| compound | space group | system | theory | result |
|---|---|---|---|---|
| Mg3B4O | P-3m1, No. 164 | spin-orbit: if heavy | r2SCAN with the coupling to phonons | electronic heat capacity coefficient calculated with r2SCAN, after any correction for spin-orbit interaction 4.87 mJ/(mol K²) |
| ScTi4N5 | I4/m | spin-orbit: if heavy | r2SCAN with the coupling to phonons | electronic heat capacity coefficient calculated with r2SCAN, after any correction for spin-orbit interaction 16.50 mJ/(mol K²) |
| Cu4Au3 | Immm, No. 71 | - | Eliashberg theory (on r2SCAN's linear response, with PBEsol's spin-orbit correction) | electronic heat capacity coefficient calculated with r2SCAN, after any correction for spin-orbit interaction 5.52 mJ/(mol K²); superconducting transition temperature from anisotropic Eliashberg theory in r2SCAN, including any correction for spin-orbit coupling 0.0 K; electron-phonon coupling constant λ 0.19; isotropic Eliashberg Tc 0.0 K; product λ⟨ω²⟩ of EPC constant and mean square phonon frequency in r2SCAN, with any SOC correction 37 meV²; r2SCAN logarithmically averaged phonon energy ħω_log, with the spin-orbit coupling correction if any 11.0 meV |
| ScFeSi3 | I4mm, No. 107 | spin-orbit: if heavy | r2SCAN with the coupling to phonons | electronic heat capacity coefficient calculated with r2SCAN, after any correction for spin-orbit interaction 6.48 mJ/(mol K²) |
| Sr2Pd3Sb4 | I4/mmm, No. 139 | - | Eliashberg theory (on r2SCAN's linear response, with PBEsol's spin-orbit correction) | electronic heat capacity coefficient calculated with r2SCAN, after any correction for spin-orbit interaction 12.59 mJ/(mol K²); superconducting transition temperature from anisotropic Eliashberg theory in r2SCAN, including any correction for spin-orbit coupling 1.9 K; electron-phonon coupling constant λ 0.63; isotropic Eliashberg Tc 1.2 K; spread of the SC gap Δ(k) over the FS (r2SCAN, incl. any SOC correction) 157 %; London magnetic penetration depth of the defect-free crystal (r2SCAN plus any SOC correction) 71 nm |